formula; symmetry; method; result
NiAs-type scandium monotelluride; No. 194; r²SCAN+rVV10; "G-modulus 39 GPa; modulus of elasticity in tension 98 GPa"
hexagonal LiBrO4·3H2O; No. 186; r²SCAN+rVV10; "G-modulus 16 GPa; modulus of elasticity in tension 40 GPa"
tetragonal Cu3Zr2Sc; No. 123; r2SCAN; "G-modulus 40.5 GPa; modulus of elasticity in tension 109 GPa; Poisson ratio 0.34; D_calc 6.72 g/cm3; B 113 GPa; universal elastic anisotropy index 0.25"
NbWCr4; F-43m; r2SCAN; "G-modulus 74.3 GPa; modulus of elasticity in tension 204 GPa; Poisson ratio 0.37; D_calc 10.1 g/cm3; B 266 GPa; universal elastic anisotropy index 0.49"
orthorhombic PaBN; No. 63; r2SCAN; "G-modulus 153 GPa; modulus of elasticity in tension 378 GPa"
hexagonal In2AgLa6; No. 189; r2SCAN; "G-modulus 16.0 GPa; modulus of elasticity in tension 41.8 GPa; Poisson ratio 0.30; D_calc 6.59 g/cm3; B 34.3 GPa; universal elastic anisotropy index 0.27"
orthorhombic BiPd6Sb; No. 51; r2SCAN; "G-modulus 25 GPa; modulus of elasticity in tension 71 GPa"
hexagonal Al2AuIrTi2; No. 187; r2SCAN; "G-modulus 57.8 GPa; modulus of elasticity in tension 155 GPa; Poisson ratio 0.34; D_calc 9.57 g/cm3; B 155 GPa; universal elastic anisotropy index 0.64"
Ba3Pd2Sb4; C2/m; r²SCAN+rVV10; "G-modulus 23.8 GPa; modulus of elasticity in tension 61.8 GPa; Poisson ratio 0.30; D_calc 6.57 g/cm3; B 47.7 GPa; universal elastic anisotropy index 0.35"
ZrW6Mo; P4/mmm; r2SCAN; "G-modulus 122 GPa; modulus of elasticity in tension 319 GPa; Poisson ratio 0.31; D_calc 16.3 g/cm3; B 273 GPa; universal elastic anisotropy index 0.09"
Pt7In3; C2/m; r2SCAN; "G-modulus 53.4 GPa; modulus of elasticity in tension 147 GPa; Poisson ratio 0.38; D_calc 17.2 g/cm3; B 203 GPa; universal elastic anisotropy index 0.43"
tetragonal Ti3K5F14; No. 128; r²SCAN+U; "G-modulus 17.5 GPa; modulus of elasticity in tension 44.2 GPa; Poisson ratio 0.27; D_calc 2.89 g/cm3; B 31.3 GPa; universal elastic anisotropy index 0.49"
orthorhombic Sn2Pd2NbSc; No. 31; r2SCAN; "G-modulus 56.3 GPa; modulus of elasticity in tension 147 GPa; Poisson ratio 0.31; D_calc 7.89 g/cm3; B 126 GPa; universal elastic anisotropy index 0.14"
hexagonal BeGeO3; No. 185; r2SCAN; "G-modulus 124 GPa; modulus of elasticity in tension 306 GPa"
monoclinic V2Zn4O9; No. 4; r2SCAN; "G-modulus 36.4 GPa; modulus of elasticity in tension 98.3 GPa; Poisson ratio 0.35; D_calc 4.67 g/cm3; B 109 GPa; universal elastic anisotropy index 0.12"
Ti2VFe; Fm-3m; PBEsol; "G-modulus 65 GPa; modulus of elasticity in tension 171 GPa"